Computed values

## Sc7Co2S2 (Imm2)
r2SCAN meta-GGA results
n(Sc 3d) per atom summed over filled states: 1.9
occupied Sc 3d band center relative to the Fermi level: -1.64 eV
n(Co 3d) per atom summed over filled states: 8.0
occupied Co 3d band center relative to the Fermi level: -1.67 eV
n(S 3p) per atom summed over filled states: 4.8
occupied S 3p band center relative to the Fermi level: -5.09 eV

## MgLi$_2$TiS$_4$ (I-42m, no. 121)
DFT (PBEsol) results
cell volume per atom: 21 Å3/atom

## C$_8$H$_{18}$BrLiN$_2$O$_4$ (Fdd2, no. 43)
HSE06 hybrid DFT results
calculated electronic band gap: 5.9 eV

## Y$_4$SbAs$_2$Te (P2/m, no. 10), Mössbauer hyperfine parameters of 121Sb
r2SCAN+rVV10 results
Sb Mössbauer isomer shift with respect to InSb: 1.59 mm/s
antimony nuclear quadrupole coupling e²Qq: 0.38 mm/s
EFG V$_{zz}$ (Sb): 0.88 ×10²¹ V/m²
Sb-site field-gradient asymmetry parameter: 1

## MoAl$_{12}$ (Im-3, no. 204), Al–Mo antisite pair, charge: 0
r2SCAN meta-GGA results
formation energy of a close antisite pair: 1.82 eV

## Ti$_3$Ge (I-4, no. 82)
r2SCAN meta-GGA results
mass density: 5.36 g cm⁻³
E$_{compound}$ − E$_{competing}$ phases: 16 meV/atom
atomization energy per atom: 4.97 eV/atom
DOS(E$_F$): 0.82 per eV per atom

## MoSi$_2$(110)/1L-ZrS$_2$ junction
r2SCAN+rVV10 with HSE06 band edges results
remark: this method failed a lab check: a barrier's change between two contacts, against spectra
Schottky barrier to the conduction band: 0.351 eV
Schottky barrier to the valence band: 1.635 eV

## Ti8C5 (R-3m)
r2SCAN meta-GGA results
imaginary part of the dielectric constant due to interband transitions at 0.5 eV: 67
imaginary part of the dielectric constant due to interband transitions at 0.75 eV: 31
imaginary part of the dielectric constant due to interband transitions at 1 eV: 26
imaginary part of the dielectric constant due to interband transitions at 1.25 eV: 19
imaginary part of the dielectric constant due to interband transitions at 1.5 eV: 20
imaginary part of the dielectric constant due to interband transitions at 2 eV: 13

## CsNbB2O6 (Pmn21), O vacancy, site 2a at 0 0.94 0.39
DD-RSH-CAM results
remark: further charges may be stable
charge-state transition level (2+/+) referenced to the VBM: 5.05 eV
charge-state transition level (2+/+) under the CBM: 1.77 eV

## Co2NiPd (Pmm2)
TASK results
total magnetic moment per atom: 1.3 μB per atom

## CaLa$_2$Zn$_4$Si$_4$ (Immm, no. 71)
r2SCAN meta-GGA results
closest Si–Si contact distance: 2.35 angstrom
NN Zn–Si separation: 2.38 angstrom
NN Ca–Zn separation: 3.14 angstrom
NN La–Si separation: 3.22 angstrom

## tetragonal rutile tin dioxide, $\mathrm{Ta_{Sn}}$-$\mathrm{H_{i}}$ pair
HSE06 hybrid DFT results
binding energy for p-type limit, E$_F$ = E$_v$ (> 0 is attractive): -0.32 eV
binding energy for E$_F$ = E$_v$ + E$_g$/2 (> 0 is attractive): -0.32 eV
binding energy for n-type limit, E$_F$ = E$_c$ (> 0 is attractive): -0.32 eV
binding energy for neutral pair from neutral constituents (> 0 is attractive): -0.32 eV